Calculated properties

Task: estimate the r2SCAN+rVV10 result for MnScSn2Te5 (space group Cmc21).
Answer: saturation magnetization 0.18 T and spin polarisation P(E$_{F}$) 41 %